Simulation summary

Task: estimate the a photodiode's simulation (drift-diffusion, with HSE06's gap and AMSET on r²SCAN's bands) result for AgAlBr4 (P-42c).
Answer: efficiency-bandwidth product 0.00 GHz and QE at 355 nm 0.00 %